At the r2SCAN meta-GGA level, Ba4Ag3Ga [Pmm2] shows a permittivity at 633 nm (ε1) of -5.5 and a permittivity at 633 nm (ε2) of 8.6.
According to r2SCAN meta-GGA, NdZn5 [P6/mmm] has a phonon energy below which half of the resistivity at 77 K lies of 10 meV.
According to r2SCAN meta-GGA, MnRh₄Al₅ [P4/mmm, #123] has an interband ε2 (3 eV) of 12 and an interband ε2 (5 eV) of 5.6.
At the r2SCAN meta-GGA level, Cs₂AgIrF₆ [Fm3̄m, #225] shows a mean Bader charge (Cs) of 0.93 e, a mean Bader charge (Ag) of 0.84 e, a mean Bader charge (Ir) of 1.67 e and a mean Bader charge (F) of -0.73 e.
According to r2SCAN meta-GGA, ordered Sr₀.₅Ca₀.₅F₂ [P4/mmm, #123] (evaluated at temperature T = 600 K) has a lattice thermal conductivity of 2.9 W/(m K), an isotopically pure lattice thermal conductivity of 2.9 W/(m K), a lattice thermal conductivity in 100 nm grains of 2.4 W/(m K), a lattice thermal diffusivity of 1.1 mm²/s, an isochoric heat capacity of 2.72 MJ/(m³ K) and a heat capacity weighted anharmonic linewidth percent of frequency of 7.8.
According to vdW-DF3-opt2, the (001) surface of Mg3WN3 [Cmcm] (8.9 Å film) has a density of states within about 0.2 eV of the Fermi level of 0.267 states/eV per atom.
At the r2SCAN meta-GGA level, Cd₃O₂S [Cc, #9] shows an isochoric specific heat at 298 K of 0.328 J/(g K).
At the HSE06+SOC level, n-type carriers in Ba₂ZnBiP [P2₁/m, #11] shows a Seebeck coefficient at 300 K (doping 1e+18 per cm³) of -570 μV/K, a Seebeck coefficient at 300 K (doping 1e+19 per cm³) of -374 μV/K, a Seebeck coefficient at 300 K (doping 1e+20 per cm³) of -189 μV/K and a Seebeck coefficient at 300 K (doping 1e+21 per cm³) of -50 μV/K.
According to r2SCAN+rVV10 with HSE06 band edges, ZnAl₂S₄(110) on top of LiZnN(110) has a valence offset (film less substrate) of -2.61 eV and a conduction offset (film less substrate) of -1.09 eV.
At the r2SCAN meta-GGA level, Mg₂Ag₂Au₃ [C2/m, #12] shows a mean interband ε2 from 800 to 2500 nm of 46.
According to HSE06 with spin-orbit coupling where it matters, averaged at 300 K, over all directions, Mg₃In₂AlP₃Se₃ [Pmn2₁, #31] (carriers: holes) has a mean hole mass in HSE06 of 0.50 mₑ.
According to r2SCAN meta-GGA, La2AcPuO8 [P2/m] has a site moments (Pu) of 1.14 μB.